First-principles data

formula  space group  functional  result
SrGa7  C2/m  DFT (r2SCAN)  unit cell volume 337.6 Å³; number of atoms in the cell 16
HgTe  F-43m  hybrid DFT (HSE06)  unit cell volume (Z = 4) 283.4 Å³
RhAg3  Cmmm  DFT (PBEsol)  unit cell volume 125.7 Å³; number of atoms in the cell 8; volume per atom 15.71 Å³
CsMgP  P4/nmm, No. 129  SCAN+rVV10  unit cell volume (6 atoms) 170.5 Å³